Within HSE06 + SOC, free holes in AlAsO6Zn2 in C2/c is found to have a thermoelectric power at 300 K and a carrier density of 1e+18 cm⁻³ of 760 μV/K, a thermoelectric power at 300 K and a carrier density of 1e+19 cm⁻³ of 562 μV/K, a thermoelectric power at 300 K and a carrier density of 1e+20 cm⁻³ of 364 μV/K and a thermoelectric power at 300 K and a carrier density of 1e+21 cm⁻³ of 168 μV/K.
Within DFT-LDA, Ag2Mo3O16W3 in C2 is found to have a near-Fermi-level density of states (DOS, window half-width ≈ 0.4 eV) of 0.201 states/eV per atom.
amorphous Hf56Si27Al17 oxynitride with 6% N was studied in r²SCAN+rVV10 (remark: a learned potential made the glass; this method failed its lab check; its conductivities tend to be low), where its AF thermal conductivity at 300 K equals 0.732 W/m·K and its thermal diffusivity at 300 K equals 0.315 mm²/s.
Within r2SCAN meta-GGA, orthorhombic Cu2GeSe3 in Imm2 (at 300 K) is found to have a median mean free path of heat carriers of 110 nm, a median speed of heat-carrying phonons of 2.2 km s⁻¹ and a median relaxation time τ of the heat carriers of 41 ps.
Within r2SCAN meta-GGA, AsNi5 in C2/m is found to have an ω_p of 2.32 eV, a root-mean-square Fermi velocity of 1.47 ×10⁵ m/s, a product of resistivity and mean free path of 15.0 ×10⁻¹⁶ Ω m², a smallest principal plasma frequency of 1.98 eV, a highest plasma frequency ω_p in any direction of 2.63 eV and a best-axis ρλ of 12.3 ×10⁻¹⁶ Ω m².
As4Ca2PdPt3 in P-4m2 was studied in r2SCAN meta-GGA, where its DOS at E_F equals 0.50 per eV per atom.
Within r2SCAN meta-GGA, Cu2F6La in C2/m is found to have an enthalpy of formation of -2.79 eV/atom.
Within r2SCAN meta-GGA, GaLa2Pt3Zn4 in P-4m2 is found to have an average atomic basin volume of lanthanum from Bader analysis of 21.4 Å³, an average atomic basin volume of platinum from Bader analysis of 25.2 Å³, an average atomic basin volume of zinc from Bader analysis of 14.3 Å³ and an average atomic basin volume of gallium from Bader analysis of 17.4 Å³.